Calculated properties

At the PET-OMat-S (machine-learned potential) level, HfSiSe (No. 129) shows a unit-cell volume (6 atoms) of 110.3 Å³.
According to rev-vdW-DF2, In2Ga3BN6 (No. 174) has a unit-cell volume (Z = 1) of 189.0 Å³.
According to HSE06, Rh2In3 (No. 164) has a unit-cell volume of 95.37 Å³ and a number of formula units Z of 1.
According to r2SCAN, Ni2GeSi (No. 11) has a unit-cell volume of 100.9 Å³ and a number of formula units Z of 2.
At the r2SCAN level, CaCr4C4 (No. 87) shows a unit-cell volume of 194.2 Å³, a number of atoms in the cell of 18 and a volume per atom of 10.79 Å³.
According to r2SCAN, Mn3Ni5Sn4 (No. 164) has a unit-cell volume of 178.7 Å³ and a number of atoms in the cell of 12.
According to r2SCAN, YNi2Th2N5 (No. 71) has a unit-cell volume of 264.8 Å³ and a number of formula units Z of 2.
At the PET-OMAD-S (machine-learned potential) level, Be3Cd2Zn2Se7 (R3m) shows a unit-cell volume (hexagonal axes) of 901.4 Å³ and a number of formula units Z of 3.
At the SevenNet-l3i5 (machine-learned potential) level, Ta3Cr2Mo4 (No. 164) shows a unit-cell volume (9 atoms) of 141.9 Å³.
At the r2SCAN level, AgCuSn (No. 107) shows a unit-cell volume (Z = 2) of 106.6 Å³.
At the SevenNet-l3i5 (machine-learned potential) level, FeCoNi (No. 38) shows a unit-cell volume (Z = 4) of 128.9 Å³.
According to LDA, ZrNiPdSi2 (I-4m2) has a unit-cell volume (10 atoms) of 142.5 Å³ and a volume per atom of 14.25 Å³.
According to PBE, SnHg3Se2Te2 (No. 12) has a unit-cell volume (16 atoms) of 446.3 Å³ and a volume per atom of 27.89 Å³.
At the revPBE level, Heusler Ni2HfAl shows a unit-cell volume of 230.6 Å³ and a number of atoms in the cell of 16.
At the r²SCAN+D3 level, TlAgTe2 (No. 119) shows a unit-cell volume of 232.6 Å³ and a number of formula units Z of 2.
According to AM05, Ag9InGaBi (P3m1) has a unit-cell volume of 219.3 Å³, a number of formula units Z of 1 and a volume per atom of 18.27 Å³.
At the r2SCAN level, LaAu2(SO4)4 (No. 12) shows a unit-cell volume (Z = 2) of 683.6 Å³.
According to rVV10, PbSi2CGe2 (P3m1) has a unit-cell volume (Z = 1) of 117.8 Å³.
At the rVV10 level, HfZrTaTe2Se4 (Cm) shows a unit-cell volume of 485.2 Å³, a number of formula units Z of 2 and a volume per atom of 26.96 Å³.
According to r2SCAN, Ag4Cu2Ga (No. 139) has a unit-cell volume (14 atoms) of 231.0 Å³ and a volume per atom of 16.50 Å³.
At the r²SCAN+U level, LuNiO3 perovskite (No. 14) shows a unit-cell volume of 205.6 Å³ and a number of atoms in the cell of 20.
At the r²SCAN+rVV10 level, KNaAu2O4 (P2/m) shows a unit-cell volume of 125.8 Å³, a number of formula units Z of 1 and a volume per atom of 15.72 Å³.
According to r²SCAN+U, HfTiO4 (P-421m) has a unit-cell volume of 137.9 Å³ and a number of atoms in the cell of 12.
At the PBEsol level, Rh2PdSi2 (No. 127) shows a unit-cell volume (10 atoms) of 132.1 Å³ and a volume per atom of 13.21 Å³.
At the r2SCAN level, α″-Fe8N shows a unit-cell volume of 202.0 Å³, a number of atoms in the cell of 18 and a volume per atom of 11.22 Å³.
At the PBE level, Cd2SeTe (No. 115) shows a unit-cell volume of 132.1 Å³ and a number of formula units Z of 1.
At the rev-vdW-DF2 level, Ti2Rh (No. 139) shows a unit-cell volume of 91.03 Å³ and a number of atoms in the cell of 6.
At the HSE06 level, CdHg2SeTe2 (P3m1) shows a unit-cell volume (6 atoms) of 200.2 Å³ and a volume per atom of 33.37 Å³.
According to HSE06, alpha-CdSO4 (No. 31) has a unit-cell volume (Z = 2) of 151.4 Å³.
At the r2SCAN level, TiNiCu3 (No. 8) shows a unit-cell volume of 120.0 Å³ and a number of formula units Z of 2.
According to HSE06+D3, TlBi5B10O24 (No. 2) has a unit-cell volume (Z = 2) of 916.8 Å³.
At the r²SCAN+SOC level, IrO2 (No. 136) shows a unit-cell volume of 63.96 Å³ and a number of atoms in the cell of 6.